Simulation summary

We ran r2SCAN on LaCuZn₄ in P6̄m2 and found that its energy above the convex hull is 0.0 meV/atom, its cohesive energy per atom is 2.62 eV per atom, its density of states at the Fermi level is 0.41 per eV per atom, its bare electronic specific heat coefficient γ is 5.82 mJ/(mol K²) and its mass per unit volume is 7.41 g/cm^3.

We ran r2SCAN on HfNi₂P₂ in P3̄m1 and found that its energy above the convex hull is 10 meV/atom, its cohesive energy per atom is 5.43 eV per atom, its density of states at the Fermi level is 0.51 per eV per atom, its bare electronic specific heat coefficient γ is 6.00 mJ/(mol K²), its mass per unit volume is 8.43 g/cm^3 and its SOC-corrected formation energy is -0.935 eV per atom.

We ran r2SCAN on YRhSi in P21/c and found that its energy above the convex hull is 17 meV/atom, its cohesive energy per atom is 5.84 eV per atom, its density of states at the Fermi level is 0.39 per eV per atom, its bare electronic specific heat coefficient γ is 2.76 mJ/(mol K²) and its mass per unit volume is 6.57 g/cm^3.

We ran r2SCAN on Mn₂Pd₃Au₄ in C2/m and found that its energy above the convex hull is 34 meV/atom, its cohesive energy per atom is 3.93 eV per atom, its density of states at the Fermi level is 0.28 per eV per atom, its bare electronic specific heat coefficient γ is 6.03 mJ/(mol K²), its mass per unit volume is 14 g/cm^3 and its SOC-corrected formation energy is -0.327 eV per atom.

When Sc₂Hf₃Al in Cmmm is calculated with r2SCAN, the energy above the convex hull is 101 meV/atom, the cohesive energy per atom is 5.21 eV per atom, the density of states at the Fermi level is 1.02 per eV per atom, the bare electronic specific heat coefficient γ is 14.46 mJ/(mol K²), the mass per unit volume is 8.45 g/cm^3 and the SOC-corrected formation energy is -0.090 eV per atom.

When Ca₃YPt₄ in I4/mmm is calculated with r2SCAN, the energy above the convex hull is 30 meV/atom, the cohesive energy per atom is 5.18 eV per atom, the density of states at the Fermi level is 0.31 per eV per atom, the bare electronic specific heat coefficient γ is 5.76 mJ/(mol K²), the mass per unit volume is 9.83 g/cm^3 and the SOC-corrected formation energy is -0.981 eV per atom.

We ran r2SCAN+U on RbNi2F6 in Fd-3m and found that its energy above the convex hull is 21 meV/atom, its density of states at the Fermi level is 0.16 per eV per atom, its bare electronic specific heat coefficient γ is 3.42 mJ/(mol K²) and its mass per unit volume is 4.13 g/cm^3.

When BiAlS₂ in C2/c is calculated with r2SCAN, the energy above the convex hull is 29 meV/atom, the cohesive energy per atom is 3.82 eV per atom, the density of states at the Fermi level is 0.10 per eV per atom, the bare electronic specific heat coefficient γ is 0.92 mJ/(mol K²), the mass per unit volume is 5.66 g/cm^3 and the SOC-corrected formation energy is -0.853 eV per atom.

We ran r2SCAN on Li₂RhO₃ in Fddd and found that its energy above the convex hull is 0.0 meV/atom, its cohesive energy per atom is 4.44 eV per atom, its density of states at the Fermi level is 0.42 per eV per atom, its bare electronic specific heat coefficient γ is 6.00 mJ/(mol K²) and its mass per unit volume is 5.16 g/cm^3.

When Sc₃CuGa₃Ge₂ in P6̄2m is calculated with r2SCAN, the energy above the convex hull is 27 meV/atom, the cohesive energy per atom is 4.22 eV per atom, the density of states at the Fermi level is 0.39 per eV per atom, the bare electronic specific heat coefficient γ is 8.28 mJ/(mol K²) and the mass per unit volume is 5.95 g/cm^3.

We ran r2SCAN on Sr₂NiIrIn₄ in Amm2 and found that its energy above the convex hull is 31 meV/atom, its cohesive energy per atom is 3.58 eV per atom, its density of states at the Fermi level is 0.47 per eV per atom, its bare electronic specific heat coefficient γ is 8.96 mJ/(mol K²), its mass per unit volume is 7.70 g/cm^3 and its SOC-corrected formation energy is -0.462 eV per atom.

We ran r2SCAN on SrRuSn₃ in I4mm and found that its energy above the convex hull is 50 meV/atom, its cohesive energy per atom is 3.94 eV per atom, its density of states at the Fermi level is 0.76 per eV per atom, its bare electronic specific heat coefficient γ is 8.90 mJ/(mol K²), its mass per unit volume is 6.98 g/cm^3 and its SOC-corrected formation energy is -0.368 eV per atom.

When Mg₄Ag₃Ga in P4/mmm is calculated with r2SCAN, the energy above the convex hull is 13 meV/atom, the cohesive energy per atom is 2.48 eV per atom, the density of states at the Fermi level is 0.28 per eV per atom, the bare electronic specific heat coefficient γ is 5.28 mJ/(mol K²) and the mass per unit volume is 5.61 g/cm^3.

When ScMgIrPd in P4mm is calculated with r2SCAN, the energy above the convex hull is 74 meV/atom, the cohesive energy per atom is 5.09 eV per atom, the density of states at the Fermi level is 0.21 per eV per atom, the bare electronic specific heat coefficient γ is 2.00 mJ/(mol K²), the mass per unit volume is 9.45 g/cm^3 and the SOC-corrected formation energy is -0.832 eV per atom.

When AuZn₂ in Cmcm is calculated with r2SCAN, the energy above the convex hull is 20 meV/atom, the cohesive energy per atom is 2.30 eV per atom, the density of states at the Fermi level is 0.24 per eV per atom, the bare electronic specific heat coefficient γ is 1.65 mJ/(mol K²), the mass per unit volume is 11.98 g/cm^3 and the SOC-corrected formation energy is -0.190 eV per atom.

When YMg3Cu in Cmmm is calculated with r2SCAN, the energy above the convex hull is 22 meV/atom, the cohesive energy per atom is 2.75 eV per atom, the density of states at the Fermi level is 0.52 per eV per atom, the bare electronic specific heat coefficient γ is 6.15 mJ/(mol K²) and the mass per unit volume is 3.43 g/cm^3.

We ran r2SCAN on MoCoP in P2₁/m and found that its energy above the convex hull is 13 meV/atom, its cohesive energy per atom is 5.12 eV per atom, its density of states at the Fermi level is 0.39 per eV per atom, its bare electronic specific heat coefficient γ is 2.79 mJ/(mol K²) and its mass per unit volume is 8.60 g/cm^3.

When CoIr₄Ga₃ in I4/mmm is calculated with r2SCAN, the energy above the convex hull is 0.0 meV/atom, the cohesive energy per atom is 5.56 eV per atom, the density of states at the Fermi level is 0.18 per eV per atom, the bare electronic specific heat coefficient γ is 3.36 mJ/(mol K²), the mass per unit volume is 15.86 g/cm^3 and the SOC-corrected formation energy is -0.313 eV per atom.

When KIrPtGe₂ in I4̄m2 is calculated with r2SCAN, the energy above the convex hull is 0.0 meV/atom, the cohesive energy per atom is 4.74 eV per atom, the density of states at the Fermi level is 0.21 per eV per atom, the bare electronic specific heat coefficient γ is 2.50 mJ/(mol K²), the mass per unit volume is 8.50 g/cm^3 and the SOC-corrected formation energy is -0.433 eV per atom.

When Ni₆AlAs in P4/mmm is calculated with r2SCAN, the energy above the convex hull is 34 meV/atom, the cohesive energy per atom is 4.59 eV per atom, the density of states at the Fermi level is 0.56 per eV per atom, the bare electronic specific heat coefficient γ is 10.56 mJ/(mol K²) and the mass per unit volume is 8.56 g/cm^3.

When Y₃Rh₂Ga in P4/mmm is calculated with r2SCAN, the energy above the convex hull is 40 meV/atom, the cohesive energy per atom is 5.14 eV per atom, the density of states at the Fermi level is 0.47 per eV per atom, the bare electronic specific heat coefficient γ is 6.66 mJ/(mol K²) and the mass per unit volume is 7.18 g/cm^3.

When ScMo₁₃P₉ in P6̄m2 is calculated with r2SCAN, the energy above the convex hull is 20 meV/atom, the cohesive energy per atom is 5.30 eV per atom, the density of states at the Fermi level is 0.45 per eV per atom, the bare electronic specific heat coefficient γ is 24.4 mJ/(mol K²) and the mass per unit volume is 7.84 g/cm^3.

We ran r2SCAN on Y₃P₂Te in P3̄m1 and found that its energy above the convex hull is 11 meV/atom, its cohesive energy per atom is 5.41 eV per atom, its density of states at the Fermi level is 0.22 per eV per atom, its bare electronic specific heat coefficient γ is 3.12 mJ/(mol K²), its mass per unit volume is 5.07 g/cm^3 and its SOC-corrected formation energy is -1.844 eV per atom.

We ran r2SCAN on ScIrZn in P6̄2m and found that its energy above the convex hull is 96 meV/atom, its cohesive energy per atom is 4.93 eV per atom, its density of states at the Fermi level is 0.60 per eV per atom, its bare electronic specific heat coefficient γ is 4.23 mJ/(mol K²), its mass per unit volume is 10.25 g/cm^3 and its SOC-corrected formation energy is -0.708 eV per atom.